First-principles data

Task: estimate the r2SCAN+U result for Cs2AgPu3O12 [R-3m].
Answer: net magnetization 0.036 T

Task: estimate the r2SCAN+U result for CsLi2UBr6 [C2/c].
Answer: net magnetization 0.088 T

Task: estimate the r²SCAN result for Fe2Co2Ge [R-3m].
Answer: net magnetization 1.72 T and DOS spin polarization at E_F -24 %

Task: estimate the r2SCAN+U result for NASICON-type MnTi4(PO4)6.
Answer: net magnetization 0.13 T